Computed values

Within r²SCAN, V3W [Pm-3n] is found to have a total magnetic moment of 0.00 μB/formula unit. orthorhombic Nd<sub>2</sub>AgHg<sub>3</sub> [Fmmm] was studied in r²SCAN (remark: 4f moments left out; the magnetic order is undecided), where its net moment equals 0.26 μB/formula unit. Within r²SCAN, hexagonal UAgGa [P6<sub>3</sub>/mmc] (remark: another spin order may be lower) is found to have a net magnetic moment of 3.22 μB per formula unit. hexagonal RhCo [P-6m2] was studied in rSCAN, where its magnetic moment equals 2.74 μB/formula unit. Within PBE, triclinic Ba<sub>3</sub>SiO<sub>4</sub>I<sub>2</sub> [P-1] is found to have a total magnetic moment of 0.00 μB/formula unit. Within r²SCAN, orthorhombic SrEuZr<sub>2</sub>O<sub>6</sub> [Pmn2<sub>1</sub>] (remark: the magnetic order is undecided) is found to have a total magnetic moment per formula unit of 7.0 μ_B. Within r2SCAN+rVV10, orthorhombic CrSI [Pmmn] (remark: the magnetic order is undecided) is found to have a net magnetic moment of 3.0 μB per formula unit. Within r²SCAN, cubic LiNi<sub>2</sub>Al [Fm-3m] is found to have a total magnetic moment of 0.3 μB per formula unit. alpha-manganese(III) oxide [Pbca] was studied in PBE0 (remark: in its own antiferromagnetic order), where its total magnetic moment equals 0.00 μB per formula unit. Within r2SCAN+rVV10, rhombohedral ZnAlAsSe [R3m] is found to have a total magnetic moment per formula unit of 0.00 μ_B. Within r2SCAN+rVV10, tetragonal Rb<sub>2</sub>NiAl<sub>4</sub>Si<sub>2</sub> [I4/mmm] is found to have a magnetic moment of 0.00 μB per formula unit. Within r²SCAN, monoclinic Sr<sub>3</sub>Ca<sub>2</sub>O<sub>5</sub> [P2<sub>1</sub>/m] is found to have a total magnetic moment per formula unit of 0.00 μ_B. monoclinic Ag<sub>2</sub>CdSiSe<sub>2</sub>S<sub>2</sub> [Pc] was studied in r²SCAN, where its net moment per formula unit equals 0.00 μB. Within r2SCAN+rVV10, orthorhombic Na<sub>2</sub>BeTe<sub>2</sub> [Ibam] is found to have a total spin moment of 0.00 μB/formula unit. AlCo3 [Pm-3m] was studied in r²SCAN, where its magnetic moment equals 4.50 μB/formula unit. Within r²SCAN, hexagonal TaRh<sub>3</sub>Ge<sub>3</sub> [P6<sub>3</sub>/mmc] is found to have a net magnetic moment of 0.00 μB per formula unit. Within r2SCAN+rVV10, orthorhombic Ac<sub>3</sub>AlS<sub>6</sub> [Cmc2<sub>1</sub>] is found to have a magnetic moment of 0.00 μB per formula unit. monoclinic Cu<sub>6</sub>Mn<sub>9</sub>O<sub>20</sub> [Cm] was studied in r2SCAN+U, where its M<sub>tot</sub> equals 29.00 μB per formula unit. trigonal Eu<sub>2</sub>H<sub>3</sub>Cl [P-3m1] was studied in r²SCAN, where its magnetic moment per formula unit equals 14.00 μB. Within PBEsol, rhombohedral MgIrF<sub>6</sub> [R-3] is found to have a total magnetic moment per formula unit of 1.00 μ_B. orthorhombic CaMgTi<sub>2</sub>O<sub>6</sub> [Pmc2<sub>1</sub>] was studied in r²SCAN, where its total magnetic moment per formula unit equals 0.00 μB. monoclinic Y<sub>2</sub>MgBe<sub>2</sub>Si<sub>2</sub>O<sub>10</sub> [P2<sub>1</sub>/c] was studied in r²SCAN, where its net magnetic moment equals 0.00 μB/formula unit. Within r2SCAN+rVV10, rhombohedral Sc<sub>3</sub>InO<sub>6</sub> [R-3] is found to have a net magnetic moment of 0.00 μB per formula unit. Within r2SCAN+rVV10, monoclinic AlTaWO<sub>7</sub> [C2/m] is found to have a total magnetic moment per formula unit of 0.00 μB.